Simulation summary

DFT (r2SCAN) predicts that At1 Bi3 O4 [P4/mmm, tetragonal] has a computed least direct gap of 1.50 eV, a computed band gap with spin-orbit coupling of 0.39 eV and a computed least direct gap with spin-orbit coupling of 0.43 eV.
hybrid DFT (HSE06) predicts that Cl6 Cr1 Cu1 Na1 [C2, monoclinic] has a computed least direct gap of 2.70 eV.